## Ti3O2 in R-3c
DFT (r2SCAN) results
shear modulus G: 120 GPa
E-modulus: 304 GPa
Poisson ratio (ν): 0.27
mass density: 5.25 g/cm^3
bulk modulus of elasticity: 216 GPa
universal anisotropy: 0.30

## PtCo3Ni3Mn in P4mm
PET-OMat-S (machine-learned potential) results
min. optical phonon freq. at Γ (imag. as negative): 111.8 cm⁻¹